{"compound": "TaTiC2", "space_group": "P-6m2, hexagonal", "method": "WC", "unit cell volume [Å³]": 129.2, "number of atoms in the cell": 12}
{"compound": "LaPd2O4", "space_group": "I41/a, tetragonal", "method": "GGA-PBE", "unit cell volume [Å³]": 371.6, "number of formula units Z": 4}
{"compound": "V2Se2BrCl", "space_group": "Pm, monoclinic", "method": "r2SCAN+D3(BJ)", "unit cell volume [Å³]": 133.3, "number of formula units Z": 1}
{"compound": "Sc4Al3Ga", "space_group": "Cm", "method": "r²SCAN", "unit cell volume [Å³]": 319.9, "number of atoms in the cell": 16}
{"compound": "Sc4AlGeN2", "space_group": "P-6m2", "method": "r²SCAN", "unit cell volume [Å³]": 125.8, "number of formula units Z": 1}
{"compound": "alpha-N", "space_group": "Pa-3, cubic", "method": "PET-MAD-S 1.6+D3(BJ) (machine-learned potential)", "unit cell volume (8 atoms) [Å³]": 173.1, "volume per atom [Å³]": 21.64}
{"compound": "SrSn2Te3", "space_group": "Pmc21", "method": "r²SCAN", "unit cell volume [Å³]": 413.1, "number of atoms in the cell": 12}
{"compound": "SrCaP4", "space_group": "C2", "method": "vdW-DF3-opt1", "unit cell volume (12 atoms) [Å³]": 258.5, "volume per atom [Å³]": 21.54}
{"compound": "CoCuSb2", "space_group": "P-3m1, trigonal", "method": "r²SCAN", "unit cell volume [Å³]": 71.36, "number of atoms in the cell": 4}
{"compound": "BaPtCdIn2", "space_group": "I4mm, tetragonal", "method": "r²SCAN", "unit cell volume (Z = 2) [Å³]": 267.5}
{"compound": "YSc2InN4", "space_group": "Cccm, orthorhombic", "method": "GGA-PBEsol", "unit cell volume [Å³]": 394.4, "number of atoms in the cell": 32, "volume per atom [Å³]": 12.33}
{"compound": "SrMgGa2", "space_group": "Fm-3m, cubic", "method": "TPSS", "unit cell volume (Z = 4) [Å³]": 376.6, "volume per atom [Å³]": 23.54}
{"compound": "orthorhombic ZnGeN2", "method": "GGA-PBEsol", "unit cell volume (Z = 4) [Å³]": 185.0}
{"compound": "ScInZnSe3", "space_group": "Cmcm, orthorhombic", "method": "HSE", "unit cell volume [Å³]": 604.8, "number of formula units Z": 4}
{"compound": "Cd4SnGeO8", "space_group": "C2/m, monoclinic", "method": "GGA-PBEsol", "unit cell volume [Å³]": 372.2, "number of formula units Z": 2, "volume per atom [Å³]": 13.29}
{"compound": "Rb2Pt3US6", "space_group": "Fmmm, orthorhombic", "method": "r²SCAN", "unit cell volume (Z = 8) [Å³]": 2439}
{"compound": "Cd2Zn3", "space_group": "P-3m1, trigonal", "method": "PET-MAD-S 1.6 (machine-learned potential)", "unit cell volume [Å³]": 95.49, "number of formula units Z": 1}
{"compound": "Mn2FeCo3Ni6", "space_group": "Pmm2, orthorhombic", "method": "MEAM (force field)", "unit cell volume [Å³]": 135.2, "number of formula units Z": 1, "volume per atom [Å³]": 11.26}
{"compound": "Ca2PtH4", "space_group": "I4/mmm, tetragonal", "method": "mBEEF", "unit cell volume (Z = 2) [Å³]": 177.7}
{"compound": "Hf8V", "space_group": "I4/mmm, tetragonal", "method": "GGA-PBEsol", "unit cell volume (18 atoms) [Å³]": 367.5, "volume per atom [Å³]": 20.41}
{"compound": "Nb6AlSn", "space_group": "Pm-3, cubic", "method": "HSE", "unit cell volume [Å³]": 142.3, "number of formula units Z": 1}
{"compound": "Tl3La2DyTe6", "space_group": "C2/m, monoclinic", "method": "r2SCAN+rVV10", "unit cell volume [Å³]": 868.3, "number of formula units Z": 2}
{"compound": "CsThS2F", "space_group": "P21/m, monoclinic", "method": "HSE", "unit cell volume (10 atoms) [Å³]": 320.5}
{"compound": "Pd3Bi2S2", "space_group": "C2/m", "method": "r²SCAN", "unit cell volume (28 atoms) [Å³]": 597.2}